{"formula": "R-3m RbTmS2(10-14) on I-42d CuBSe2(110)", "xc": "r²SCAN+rVV10", "ideal work of separation [J/m^2]": 0.448, "shortest interatomic distance across the interface [Å]": 1.82, "interface dipole barrier [eV]": -1.33}
{"formula": "CuAl(001) (C2/m)/Mo2N(001) (I41/amd) interface", "xc": "r²SCAN+rVV10", "ideal work of separation [J/m^2]": 2.73, "shortest interatomic distance across the interface [Å]": 2.07, "interfacial contact potential [eV]": 0.69}
{"formula": "BiO2(100) (C2/c)/LaInO3(110) (Pnma) interface", "xc": "r²SCAN+rVV10", "ideal work of separation [J/m^2]": 1.03, "shortest interatomic distance across the interface [Å]": 2.31, "interface dipole barrier [eV]": 0.63}
{"formula": "NiAl(111) (Pm-3m)/Mg4Nb2O9(0001) (P-3c1) interface", "xc": "r²SCAN+rVV10", "remark": "this method failed a lab check: work of separation", "ideal work of separation [J/m^2]": 1.00}
{"formula": "P-3m1 Er2O2Se(01-11) on P4/nmm LaCuOSe(101)", "xc": "r²SCAN+rVV10", "ideal work of separation [J/m^2]": 0.72, "shortest interatomic distance across the interface [Å]": 2.37, "interface dipole barrier [eV]": 0.02}
{"formula": "NbN(100) (Fm-3m)/BaNb4O6(001) (P4/mmm) interface", "xc": "r²SCAN+rVV10", "ideal work of separation [J/m^2]": 1.35, "shortest interatomic distance across the interface [Å]": 2.29, "interfacial contact potential [eV]": 0.0661}
{"formula": "PbS(100) (Fm-3m)/GaN(110) (F-43m) interface", "xc": "r²SCAN+rVV10", "ideal work of separation [J/m^2]": 0.84, "shortest interatomic distance across the interface [Å]": 2.28, "interface dipole barrier [eV]": -0.75}
{"formula": "CdS(110) (F-43m)/PtGeSe(010) (Pca21) interface, fit 2", "xc": "r²SCAN+rVV10", "ideal work of separation [J/m^2]": 0.332, "shortest interatomic distance across the interface [Å]": 2.27, "interface dipole barrier [eV]": -0.343}
{"formula": "SrCaSi(100) (Pnma)/TiO2(101) (I41/amd) interface", "xc": "r²SCAN+rVV10", "ideal work of separation [J/m^2]": 1.44, "shortest interatomic distance across the interface [Å]": 2.18, "interface dipole barrier [eV]": -2.75}
{"formula": "Li2S(111) (Fm-3m)/BN(110) (F-43m) interface", "xc": "r²SCAN+rVV10", "ideal work of separation [J/m^2]": 0.71, "shortest interatomic distance across the interface [Å]": 2.07, "interface dipole barrier [eV]": -0.84}
{"formula": "ThSe(100) (Fm-3m)/ScF3(100) (Pm-3m) interface", "xc": "r²SCAN+rVV10", "remark": "this method failed a lab check: work of separation", "ideal work of separation [J/m^2]": 0.70}
{"formula": "PrHg(111) (Pm-3m)/Ru(0001) (P63/mmc) interface", "xc": "r²SCAN+rVV10", "ideal work of separation [J/m^2]": 2.97, "shortest interatomic distance across the interface [Å]": 2.53, "interfacial contact potential [eV]": -2.50}
{"formula": "Cmcm Zr3AlN(021) on Fm-3m TiN(100)", "xc": "r²SCAN+rVV10", "ideal work of separation [J/m^2]": 2.71, "shortest interatomic distance across the interface [Å]": 2.05, "interfacial contact potential [eV]": 1.24}
{"formula": "PbTe(100) (Fm-3m)/RbLaSe2(10-14) (R-3m) interface", "xc": "r²SCAN+rVV10", "ideal work of separation [J/m^2]": 0.680, "shortest interatomic distance across the interface [Å]": 3.00, "interface dipole barrier [eV]": 1.05}
{"formula": "I4/mmm La2BiO2(103) on I4/mcm KInTe2(211)", "xc": "r²SCAN+rVV10", "remark": "this method failed a lab check: work of separation", "ideal work of separation [J/m^2]": 0.75}
{"formula": "BN(0001) (P63/mmc)/SiGe(110) (F-43m) interface", "xc": "r²SCAN+rVV10", "ideal work of separation [J/m^2]": 0.262, "shortest interatomic distance across the interface [Å]": 3.40, "interface dipole barrier [eV]": -0.341}
{"formula": "Fm-3m KF(100) on P-3m1 La2O2Se(01-11)", "xc": "r²SCAN+rVV10", "ideal work of separation [J/m^2]": 0.362, "shortest interatomic distance across the interface [Å]": 2.51, "interface dipole barrier [eV]": -1.86}
{"formula": "LaTaO4(100) (P21/c)/ZrOS(110) (P213) interface", "xc": "r²SCAN+rVV10", "ideal work of separation [J/m^2]": 1.73, "shortest interatomic distance across the interface [Å]": 2.21, "interface dipole barrier [eV]": -1.38}
{"formula": "P63/mmc Zr(0001) on Pbca ZnAs(001)", "xc": "r²SCAN+rVV10", "remark": "this method failed a lab check: work of separation", "ideal work of separation [J/m^2]": 2.69}
{"formula": "2L-Li3TeO3(OH)", "xc": "r²SCAN+rVV10", "W_sep [J/m^2]": 0.307, "in-plane interlayer spring constant per unit area (k_∥) [GPa/nm]": 38.4, "interlayer gap between outermost atomic planes [Å]": 0.529}
{"formula": "LaGa2(10-11) (P6/mmm)/WP2(111) (Cmc21) interface", "xc": "r²SCAN+rVV10", "ideal work of separation [J/m^2]": 2.32, "shortest interatomic distance across the interface [Å]": 2.29, "interfacial contact potential [eV]": -0.92}
{"formula": "Cmcm V2B3(010) on Fm-3m NaH(100)", "xc": "r²SCAN+rVV10", "remark": "this method failed a lab check: work of separation", "ideal work of separation [J/m^2]": 1.27}
{"formula": "BN(110) (F-43m)/MgTi2O5(001) (Cmcm) interface", "xc": "r²SCAN+rVV10", "ideal work of separation [J/m^2]": 1.85, "shortest interatomic distance across the interface [Å]": 1.48, "interface dipole barrier [eV]": 1.99}
{"formula": "P42/nmc HfO2(001) on Pbca PdSe2(001)", "xc": "r²SCAN+rVV10", "ideal work of separation [J/m^2]": 0.38, "shortest interatomic distance across the interface [Å]": 2.76, "interface dipole barrier [eV]": 0.20}